Computed values

With PBE+U, we obtain for K3Fe2F7 (space group I4/mmm) a cell volume V (Z = 2) of 381.4 Å³ and a volume per atom of 15.89 Å³.
With DFT (PBEsol), we obtain for AlMnPb (space group I4mm, No. 107) a cell volume V (Z = 2) of 113.4 Å³ and a volume per atom of 18.90 Å³.
Calculations on BaIr2Sn5 (space group Immm, No. 71) with DFT (r2SCAN) yield a cell volume V of 405.2 Å³ and a number of atoms in the cell of 16.
Calculations on AlGa3In2Li2 (space group Immm, No. 71) with hybrid DFT (HSE06) yield a cell volume V of 301.6 Å³ and a number of formula units Z of 2.
Calculations on Fe2Ni2Pd3 (space group Cm, No. 8) with SevenNet-l3i5 (machine-learned potential) yield a cell volume V (14 atoms) of 184.4 Å³ and a volume per atom of 13.17 Å³.
Calculations on TaGe3 (space group Pm-3n) with PET-OMat-S (machine-learned potential) yield a cell volume V of 137.3 Å³, a number of atoms in the cell of 8 and a volume per atom of 17.16 Å³.
With DFT (r2SCAN), we obtain for NO2Zr6 (space group P-31m, No. 162) a cell volume V (9 atoms) of 145.8 Å³.
With DFT (r2SCAN), we obtain for Cs2K3NaRb2S4 (space group Fmm2, No. 42) a cell volume V of 1620 Å³ and a number of atoms in the cell of 48.
With DFT (PBEsol), we obtain for TaNbVC2N (space group Pm) a cell volume V (Z = 2) of 130.2 Å³.
With DFT (r2SCAN), we obtain for K2SnBr4 (space group C2/m) a cell volume V of 494.1 Å³, a number of atoms in the cell of 14 and a volume per atom of 35.29 Å³.
Calculations on FeO6Sc2V (space group P2_1/c, No. 14) with DFT (PBEsol) (remark: doubtful) yield a cell volume V of 198.3 Å³ and a number of formula units Z of 2.
With MACE-MPA-0 (machine-learned potential), we obtain for Cr2Fe6MoSi3 (space group Immm, No. 71) a cell volume V (24 atoms) of 267.8 Å³.
Calculations on B8Cu16Ga6S32ZnZr (space group P1, No. 1) with r2SCANh yield a cell volume V (Z = 1) of 1052 Å³ and a volume per atom of 16.43 Å³.
Calculations on CaAuAs (space group P63mc) with DFT (PBEsol) yield a cell volume V (Z = 2) of 129.8 Å³ and a volume per atom of 21.64 Å³.
Calculations on BW2 (space group I4/mcm, No. 140) with PET-OMAD-S (machine-learned potential) yield a cell volume V of 145.9 Å³, a number of atoms in the cell of 12 and a volume per atom of 12.16 Å³.
With optB88-vdW, we obtain for BiLaNa2S3Te (space group Pm, No. 6) a cell volume V (8 atoms) of 218.1 Å³.
With DFT-LDA, we obtain for B2PAs (space group Pm) a cell volume V (Z = 3) of 148.3 Å³.
With PET-OMAD-S (machine-learned potential), we obtain for Sn5Si3 (space group P-43m) a cell volume V of 230.0 Å³ and a number of atoms in the cell of 8.
With hybrid DFT (HSE06), we obtain for Ag2As2CuFeO8 (space group P-4, No. 81) (remark: doubtful: it relaxed to a cell whose proportions differ from the given one's by over 8%) a cell volume V of 210.0 Å³, a number of formula units Z of 1 and a volume per atom of 15.00 Å³.
Calculations on MgNa2Si (space group P6_3/mmc, No. 194) with HSE06+D3 yield a cell volume V (Z = 2) of 174.2 Å³.
Calculations on CoPd3Ni4 (space group I4/mmm) with hybrid DFT (HSE06) yield a cell volume V (Z = 2) of 211.7 Å³.
With DFT (r2SCAN), we obtain for Al4HfNi2Sc (space group Amm2, No. 38) a cell volume V (16 atoms) of 247.8 Å³.
With DFT (PBEsol), we obtain for As4Ga5P (space group R3m, No. 160) a cell volume V (hexagonal axes) of 664.1 Å³ and a number of formula units Z of 3.
Calculations on BaZn2P2 (space group P-3m1) with PET-OMAD-S (machine-learned potential) yield a cell volume V (Z = 1) of 107.2 Å³ and a volume per atom of 21.44 Å³.
With revPBE, we obtain for Mn4FeNiB4 (space group C2/m) (remark: doubtful) a cell volume V of 183.7 Å³ and a number of atoms in the cell of 20.
With PET-OMat (a learned potential that was trained on PBE), at its own relaxed structure and not DFT's, we obtain for Si3U (space group Pm-3m, No. 221) a cell volume V (Z = 1) of 64.92 Å³.
With MACE-MPA-0 (machine-learned potential), we obtain for CO2 (space group C2/c, No. 15) a cell volume V (24 atoms) of 193.4 Å³.
Calculations on MoNSc2 (space group P4/nmm, No. 129) with DFT (r2SCAN) yield a cell volume V of 244.8 Å³ and a number of formula units Z of 4.
Calculations on Mg2HfTiO6 (space group P4mm) with DFT (PBEsol) yield a cell volume V (10 atoms) of 128.9 Å³.
With DFT (r2SCAN), we obtain for MgSnZn6O8 (space group Cm) a cell volume V (32 atoms) of 402.7 Å³.
With DFT (r2SCAN), we obtain for CsPt4Si4 (space group I422, No. 97) a cell volume V (18 atoms) of 344.3 Å³.
With DFT (r2SCAN), we obtain for GaO3Pr (space group Pnma, No. 62) a cell volume V (Z = 4) of 234.4 Å³ and a volume per atom of 11.72 Å³.